Calculated properties

Formula & Symmetry & Method & Result \\
\hline
orthorhombic Co$_5$Ir$_3$ & No. 65 & DFT (r2SCAN) & cobalt 3d density of states at the Fermi energy per eV per cobalt atom 0.79; iridium 5d density of states at the Fermi energy per eV per iridium atom 0.67 \\
monoclinic RbFeNbTe$_3$ & No. 11 & r²SCAN+rVV10 & iron 3d density of states at the Fermi energy per eV per iron atom 0.044; niobium 4d density of states at the Fermi energy per eV per niobium atom 0.14; tellurium 5s density of states at the Fermi energy per eV per tellurium atom 0.00; tellurium 5p density of states at the Fermi energy per eV per tellurium atom 0.046 \\
tetragonal SrCu$_2$SiP & No. 107 & DFT (r2SCAN) & strontium 4d density of states at the Fermi energy per eV per strontium atom 0.18; copper 3d density of states at the Fermi energy per eV per copper atom 0.10; silicon 3p density of states at the Fermi energy per eV per silicon atom 0.41; phosphorus 3p density of states at the Fermi energy per eV per phosphorus atom 0.19 \\
Ba4Pt2Au5 & P2/m & DFT (r2SCAN) & barium 5d density of states at the Fermi energy per eV per barium atom 0.26; platinum 5d density of states at the Fermi energy per eV per platinum atom 0.21; gold 5d density of states at the Fermi energy per eV per gold atom 0.043 \\
monoclinic Y$_8$MgAg$_2$ & No. 12 & DFT (r2SCAN) & yttrium 4d density of states at the Fermi energy per eV per yttrium atom 0.76; silver 4d density of states at the Fermi energy per eV per silver atom 0.045 \\
orthorhombic Ni$_2$Pd$_4$P$_3$ & No. 38 & DFT (r2SCAN) & nickel 3d density of states at the Fermi energy per eV per nickel atom 0.65; palladium 4d density of states at the Fermi energy per eV per palladium atom 0.36; phosphorus 3p density of states at the Fermi energy per eV per phosphorus atom 0.48 \\
Y2Ir4GaGe3 & P-4m2 & DFT (r2SCAN) & yttrium 4d density of states at the Fermi energy per eV per yttrium atom 0.75; iridium 5d density of states at the Fermi energy per eV per iridium atom 0.48; gallium 4s density of states at the Fermi energy per eV per gallium atom 0.036; gallium 4p density of states at the Fermi energy per eV per gallium atom 0.50; germanium 4s density of states at the Fermi energy per eV per germanium atom 0.036; germanium 4p density of states at the Fermi energy per eV per germanium atom 0.38 \\
tetragonal TaMnNi$_2$ & No. 123 & DFT (r2SCAN) & tantalum 5d density of states at the Fermi energy per eV per tantalum atom 0.36; manganese 3d density of states at the Fermi energy per eV per manganese atom 0.44; nickel 3d density of states at the Fermi energy per eV per nickel atom 0.33 \\
La2Rh6B & Fm-3m & DFT (r2SCAN) & lanthanum 5d density of states at the Fermi energy per eV per lanthanum atom 0.30; lanthanum 4f density of states at the Fermi energy per eV per lanthanum atom 0.028; rhodium 4d density of states at the Fermi energy per eV per rhodium atom 0.96; boron 2p density of states at the Fermi energy per eV per boron atom 0.23 \\
orthorhombic SrCa$_2$Zn$_2$ & No. 65 & DFT (r2SCAN) & strontium 4d density of states at the Fermi energy per eV per strontium atom 1.09; calcium 3d density of states at the Fermi energy per eV per calcium atom 0.63; zinc 3d density of states at the Fermi energy per eV per zinc atom 0.005 \\
orthorhombic ScPtGe & No. 62 & DFT (r2SCAN) & scandium 3d density of states at the Fermi energy per eV per scandium atom 0.53; platinum 5d density of states at the Fermi energy per eV per platinum atom 0.18; germanium 4s density of states at the Fermi energy per eV per germanium atom 0.018; germanium 4p density of states at the Fermi energy per eV per germanium atom 0.27 \\
orthorhombic Ho$_5$Bi$_3$ & No. 62 & r²SCAN+rVV10 & holmium 5d density of states at the Fermi energy per eV per holmium atom 0.92; bismuth 6s density of states at the Fermi energy per eV per bismuth atom 0.007; bismuth 6p density of states at the Fermi energy per eV per bismuth atom 0.085 \\
ScCo2 & Fd-3m & DFT (r2SCAN) & scandium 3d density of states at the Fermi energy per eV per scandium atom 0.36; cobalt 3d density of states at the Fermi energy per eV per cobalt atom 1.14 \\
orthorhombic Sc$_5$Pd$_2$In$_4$ & No. 55 & DFT (r2SCAN) & scandium 3d density of states at the Fermi energy per eV per scandium atom 0.66; palladium 4d density of states at the Fermi energy per eV per palladium atom 0.091; indium 5s density of states at the Fermi energy per eV per indium atom 0.022; indium 5p density of states at the Fermi energy per eV per indium atom 0.25 \\
monoclinic BaNiPaSe$_4$ & No. 11 & r²SCAN+rVV10 & barium 5d density of states at the Fermi energy per eV per barium atom 0.023; nickel 3d density of states at the Fermi energy per eV per nickel atom 0.51; protactinium 6d density of states at the Fermi energy per eV per protactinium atom 0.054; protactinium 5f density of states at the Fermi energy per eV per protactinium atom 0.65; selenium 4p density of states at the Fermi energy per eV per selenium atom 0.12 \\
tetragonal BaAg$_3$Si & No. 129 & DFT (r2SCAN) & barium 5d density of states at the Fermi energy per eV per barium atom 0.86; silver 4d density of states at the Fermi energy per eV per silver atom 0.032; silicon 3p density of states at the Fermi energy per eV per silicon atom 0.25 \\
orthorhombic TiZn$_4$ & No. 74 & DFT (r2SCAN) & titanium 3d density of states at the Fermi energy per eV per titanium atom 1.80; zinc 3d density of states at the Fermi energy per eV per zinc atom 0.016 \\
tetragonal Ta$_2$Fe$_6$B & No. 139 & DFT (r2SCAN) & tantalum 5d density of states at the Fermi energy per eV per tantalum atom 0.54; iron 3d density of states at the Fermi energy per eV per iron atom 0.78; boron 2p density of states at the Fermi energy per eV per boron atom 0.12 \\
VFe & Pm-3m & DFT (r2SCAN) & vanadium 3d density of states at the Fermi energy per eV per vanadium atom 0.91; iron 3d density of states at the Fermi energy per eV per iron atom 0.54 \\
tetragonal Zr$_2$MoIn & No. 123 & DFT (r2SCAN) & zirconium 4d density of states at the Fermi energy per eV per zirconium atom 0.49; molybdenum 4d density of states at the Fermi energy per eV per molybdenum atom 0.70; indium 5s density of states at the Fermi energy per eV per indium atom 0.009; indium 5p density of states at the Fermi energy per eV per indium atom 0.36 \\
Sr2Ni3Zn2 & C2/m & DFT (r2SCAN) & strontium 4d density of states at the Fermi energy per eV per strontium atom 0.32; nickel 3d density of states at the Fermi energy per eV per nickel atom 0.70; zinc 3d density of states at the Fermi energy per eV per zinc atom 0.009 \\
cubic Mn$_2$TiSb & No. 225 & DFT (r2SCAN) & manganese 3d density of states at the Fermi energy per eV per manganese atom 0.28; titanium 3d density of states at the Fermi energy per eV per titanium atom 0.29; antimony 5s density of states at the Fermi energy per eV per antimony atom 0.021; antimony 5p density of states at the Fermi energy per eV per antimony atom 0.059 \\
hexagonal Nb$_2$Fe$_3$Ga & No. 194 & DFT (r2SCAN) & niobium 4d density of states at the Fermi energy per eV per niobium atom 1.39; iron 3d density of states at the Fermi energy per eV per iron atom 0.77; gallium 4s density of states at the Fermi energy per eV per gallium atom 0.029; gallium 4p density of states at the Fermi energy per eV per gallium atom 0.27 \\
La2Pd2Ge & Immm & DFT (r2SCAN) & lanthanum 5d density of states at the Fermi energy per eV per lanthanum atom 0.32; lanthanum 4f density of states at the Fermi energy per eV per lanthanum atom 0.046; palladium 4d density of states at the Fermi energy per eV per palladium atom 0.10; germanium 4s density of states at the Fermi energy per eV per germanium atom 0.026; germanium 4p density of states at the Fermi energy per eV per germanium atom 0.20 \\